{"formula": "ZrBeGa", "sg": "P-6m2", "xc": "PBEsol", "density [g/cm³]": 6.28, "total DOS at the Fermi energy [per eV per atom]": 0.34}
{"formula": "Fe12As5", "sg": "R32", "xc": "r²SCAN", "maximum local magnetic moment [Bohr magnetons]": 2.99, "magnetization [T]": 1.51, "modulus of the electron spin polarization P(E_F) [%]": 40}
{"formula": "BiTiSbO6", "sg": "P-31c", "xc": "DD-r²SCANH with spin-orbit coupling", "computed VBM–CBM gap [eV]": 3.29}
{"formula": "CsRuBr6", "sg": "R-3m", "xc": "r²SCAN+rVV10", "maximum local magnetic moment [Bohr magnetons]": 1.83, "magnetization [T]": 0.00, "energy of the lowest non-ferromagnetic order relative to the ferromagnetic state [meV per magnetic atom]": -15}
{"formula": "NaAgO", "sg": "I4/mmm", "xc": "PBE", "formation energy per atom [eV per atom]": -0.81}
{"formula": "Ti6Cu2Te", "sg": "Fmmm", "xc": "r²SCAN+rVV10", "density [g/cm³]": 6.14, "ΔE vs. competing phases [meV/atom]": 91, "energy of cohesion [eV per atom]": 4.66, "total DOS at the Fermi energy [per eV per atom]": 0.52}
{"formula": "TlY2CuO4", "sg": "R-3m", "xc": "r²SCAN", "density [g/cm³]": 6.53, "ΔE vs. competing phases [meV/atom]": 99, "energy of cohesion [eV per atom]": 5.74}
{"formula": "Si: silicon with 1 B and 2 Zn added, and 1 Si removed, in charge state +1, structure 080445", "xc": "Our DFT code (PBEsol)", "E − E_initial [eV]": -0.32}
{"formula": "ZrRuCoSi2", "sg": "I-4m2", "xc": "r²SCAN", "remark": "doubtful: the average over energy may be far from the value at the Fermi level itself, and can even change the other way", "electronic density of states near the Fermi level (within about 0.2 eV) [states/eV per atom]": 0.433}
{"formula": "cubic perovskite AgNiF3", "xc": "r²SCAN+rVV10", "maximum local magnetic moment [Bohr magnetons]": 1.67, "magnetization [T]": 0.00, "energy of the lowest non-ferromagnetic order relative to the ferromagnetic state [meV per magnetic atom]": -131}
{"formula": "Y2Pa2CH3", "sg": "P3m1", "xc": "r²SCAN", "density [g/cm³]": 8.63, "energy of cohesion [eV per atom]": 4.92, "total DOS at the Fermi energy [per eV per atom]": 0.61}
{"formula": "Li4InSbO6", "sg": "C2", "xc": "r²SCAN", "cell volume per atom [A^3/atom]": 10.0}
{"formula": "Ta2O3Cl4", "sg": "C2/m", "xc": "r²SCAN+D4", "lowest optical phonon frequency [cm⁻¹]": 49, "ω_max(Γ) with LO–TO splitting [cm⁻¹]": 957, "total width of the hyperbolic bands [cm⁻¹]": 703, "lowest polar phonon frequency [cm⁻¹]": 84}
{"formula": "K2Co(CO3)2", "sg": "C2/m", "xc": "PBEsol", "maximum local magnetic moment [Bohr magnetons]": 2.41, "magnetization [T]": 0.00, "energy of the lowest non-ferromagnetic order relative to the ferromagnetic state [meV per magnetic atom]": -17}
{"formula": "ZrNb5", "sg": "P4/mmm", "xc": "r²SCAN", "density [g/cm³]": 8.15, "ΔE vs. competing phases [meV/atom]": 44, "energy of cohesion [eV per atom]": 6.26, "total DOS at the Fermi energy [per eV per atom]": 1.51}
{"formula": "KGaPb2", "sg": "P4/mmm", "xc": "r²SCAN+rVV10", "formation energy per atom [eV per atom]": -0.14}
{"formula": "Ga2O3", "sg": "P21", "xc": "HSE06", "computed direct band gap [eV]": 4.06, "experiment": "Ga2O3 (β, C2/m): smallest direct gap 4.9 eV (ARPES)"}
{"formula": "Co2Ge3S8", "sg": "I-4", "xc": "r²SCAN", "formation energy per atom [eV per atom]": -0.41}
{"formula": "Cs3Cu3Sb2", "sg": "P-3m1", "xc": "HSEsol", "computed VBM–CBM gap [eV]": 2.07}
{"formula": "Ti2S3", "sg": "R-3c", "xc": "r²SCAN", "magnetic moment [μ_B/atom]": 0.00}
{"formula": "Pb2MgTeO6", "sg": "R3", "xc": "r²SCAN", "formation energy per atom [eV per atom]": -1.62}
{"formula": "NaCo(CO3)2", "sg": "P-3", "xc": "r²SCAN", "cell volume per atom [A^3/atom]": 10.5}
{"formula": "InAlPAs", "sg": "P3m1", "case": "+1.5% biaxial strain in the (0001) plane", "xc": "PBEsol on HSE06 bands+SOC", "isotropically averaged electron mobility μ_e at 300 K [cm² V⁻¹ s⁻¹]": 1026, "mean mobility of electrons parallel to the strained plane at T = 300 K [cm² V⁻¹ s⁻¹]": 1320, "mobility of electrons along the normal to the strained plane at T = 300 K [cm² V⁻¹ s⁻¹]": 439.4, "orientation-averaged mobility of holes at 300 K [cm² V⁻¹ s⁻¹]": 130.1, "mean in-plane hole mobility at 300 K (plane of strain) [cm² V⁻¹ s⁻¹]": 145.6, "hole mobility perpendicular to the strained plane at 300 K [cm² V⁻¹ s⁻¹]": 99.19}
{"formula": "CN|Ge2|F with 15×10¹² electrons per cm²", "xc": "Quantum ESPRESSO (PBE, charged gate)", "Stark shift of E_g [meV]": -26}
{"formula": "Mg5O4Te", "sg": "P4/nmm", "xc": "HSE06", "computed direct band gap [eV]": 2.01}
{"formula": "Ru2FeSn", "sg": "Fm-3m", "xc": "r²SCAN+rVV10", "formation energy per atom [eV per atom]": -0.12}
{"formula": "Li2MgCr2O8", "sg": "P-3", "xc": "r²SCAN", "cell volume per atom [A^3/atom]": 12.5}
{"formula": "TiNbCo6", "sg": "P-6m2", "xc": "SevenNet-l3i5 (machine-learned potential)", "polycrystalline shear modulus in the Voigt-Reuss-Hill approximation [GPa]": 53.88, "VRH-averaged elastic modulus E [GPa]": 149.0, "elastic stiffness constant C11 [GPa]": 280.8, "elastic stiffness constant C12 [GPa]": 184.0, "elastic stiffness constant C13 [GPa]": 163.0, "elastic stiffness constant C33 [GPa]": 331.1}
{"formula": "KAsF6", "sg": "R-3", "xc": "a learned potential, harmonic, on a structure that the potential relaxed and DFT didn't", "frequency of the softest zone-centre optic mode with a machine-learning interatomic potential (negative when imaginary) [cm⁻¹]": 60, "maximum phonon frequency at Γ from a machine-learned interatomic potential (no NAC) [cm⁻¹]": 721, "lowest phonon frequency at cell-doubling wavevectors from a machine-learning potential (negative if imaginary) [cm⁻¹]": -22, "wavenumber of the largest imaginary mode from a machine-learned force field (written as negative, 0 if absent) [cm⁻¹]": -22, "MLIP maximum phonon frequency [cm⁻¹]": 774}
{"formula": "MgCd2S3", "sg": "P-3m1", "xc": "r²SCAN+rVV10", "bulk modulus B_0 [GPa]": 84}
{"formula": "(100) PdHg2 surface", "sg": "P4/mmm", "xc": "r²SCAN", "work function [eV]": 4.22}
{"formula": "MgBe2Cl6", "sg": "C2/c", "xc": "r²SCAN", "computed direct band gap [eV]": 6.39}